Calculated properties

C30H28Cu2N6O12 (P-1)
functional: r2SCAN+rVV10
nearest neighbours (H–O): 0.97 Å
nearest neighbours (N–H): 1.02 Å
nearest neighbours (H–C): 1.08 Å
nearest neighbours (C–O): 1.23 Å
nearest neighbours (N–C): 1.34 Å
nearest neighbours (C–C): 1.38 Å